First-principles data

When Mn4SbAs (P4mm) is calculated with DFT (r2SCAN), the total magnetic moment is 0.00 μB/formula unit.
When Dion–Jacobson layered perovskite RbSr2Ta3O10 is calculated with hybrid DFT (HSE06), the magnetic moment is 0.00 μB per formula unit.